Crystal  Space group  Theory  Result
orthorhombic TiVSi2  Cmmm  PET-OMat-S (machine-learned potential)  cell volume 110.8 Å³; number of atoms in the cell 8
Cs2SrO2  R-3m  DFT-r2SCAN  cell volume (hexagonal axes) 390.8 Å³; number of atoms in the cell 15; volume per atom 26.05 Å³